Calculated properties

## GdMo2SbO9 in C2/c
r2SCAN+U results
cell volume V: 1659 Å³
number of atoms in the cell: 104

## rhombohedral Mg3Rh4Sb in R-3m, rhombohedral
r2SCAN results
conventional cell volume (hexagonal axes, 24 atoms): 363.1 Å³
volume per atom: 15.13 Å³

## hexagonal Sn in P63/mmc, hexagonal
GFN1-xTB (tight binding) results
cell volume: 275.7 Å³
number of atoms in the cell: 8

## tetragonal Ba5Au2O8 in I4/mmm, tetragonal
HSE06 results
unit-cell volume: 523.0 Å³
number of formula units Z: 2

## orthorhombic TaCoIr in Cmmm, orthorhombic
PBEsol results
volume of the unit cell (12 atoms): 164.5 Å³

## LaTeCl in Pmmn
rVV10 results
cell volume (6 atoms): 225.0 Å³

## ZnMgO2 in P4/nmm
AM05 results
remark: doubtful: it relaxed to a cell whose proportions differ from the given one's by over 8%
volume of the unit cell: 103.7 Å³
number of atoms in the cell: 8

## rhombohedral P3H12IBr2 in R-3c, rhombohedral
r2SCAN+rVV10 results
cell volume V (hexagonal axes, Z = 6): 1796 Å³
volume per atom: 16.63 Å³

## monoclinic ThBrCl in P21/m, monoclinic
rVV10 results
unit cell volume: 171.3 Å³
number of formula units Z: 2

## trigonal KAg3S2 in P-3m1, trigonal
r2SCAN results
unit cell volume (Z = 1): 164.5 Å³
volume per atom: 27.42 Å³

## Al3AsP2 in Cc
PBEsol results
cell volume (24 atoms): 509.8 Å³

## rhombohedral KCd2Hg2As3 in R-3m, rhombohedral
r2SCAN results
volume of the conventional unit cell (hexagonal axes): 649.4 Å³
number of formula units Z: 3

## cubic Rb2PoI6 in Fm-3m, cubic
r2SCAN+rVV10 results
cell volume (Z = 4): 1601 Å³

## monoclinic Ba3N4 in C2, monoclinic
r2SCAN results
conventional cell volume: 352.7 Å³
number of formula units Z: 2
volume per atom: 25.19 Å³

## monoclinic Cu2GeS3 in Cc
HSE06+D3 results
unit cell volume (Z = 4): 427.7 Å³

## hexagonal BaZrF6 in P63/m, hexagonal
r2SCAN+rVV10 results
unit cell volume (Z = 2): 289.9 Å³
volume per atom: 18.12 Å³